Calculated properties

A (0001)-oriented surface of MoSrF₆ (R-3, #148) (terminated by Sr over 3 F, from the bulk band edges) was studied in r2SCAN+U, where its surface EA equals 4.10 eV. InSr₂O₃F (P4/nmm, #129) was studied in HSE06, where its calculated VBM–CBM gap equals 3.57 eV. Within r2SCAN, RhRuSrSb₂ (I-4m2, #119) is found to have a spectral reflectance R(λ) at 450 nm of 36 %, a spectral reflectance R(λ) at 550 nm of 49 %, a spectral reflectance R(λ) at 633 nm of 51 % and a spectral reflectance R(λ) at 650 nm of 52 %. Bi₃LaSr₃ (P2₁3, #198) (temperature: 600, bands: hse06, carriers: electrons, doping: 19) was studied in AMSET without the carriers' screening of phonons (r2SCAN's bands fitted to HSE06's, with spin-orbit coupling), where its S (AMSET, ne = 10¹⁹ cm⁻³, T = 600 K) equals -492 μV/K.